Computed values

C6H6BFO2 (space group P21/c), -1% biaxial strain in the (010) plane / HSE06+D3 / calculated smallest direct gap: 5.022 eV / hole mass (harmonic mean over directions): 3.395 m_e / energy relative to the unstrained cell: 0.542 meV/atom / mean in-plane stress, positive in tension: -0.397 GPa
monoclinic Hf2GePtS8 (space group C2/m) / LC-ωPBE / calculated smallest direct gap: 5.942 eV
trigonal In7GaSe5S3 (space group P3m1) / HSE06+D3 / calculated smallest direct gap: 1.212 eV
monoclinic ScSbSe3 (space group P21/m), +1.6% isotropic strain within the (001) plane / rVV10 / calculated smallest direct gap: 0.942 eV
tetragonal MgCu2SiSe4 (space group I-42m) / r2SCAN meta-GGA / calculated smallest direct gap: 1.246 eV
Al2S3 (space group C2/c) / PBE0 / calculated smallest direct gap: 2.915 eV; vs observed: Al2S3 (α, P61): band gap 4.1 eV (300 K)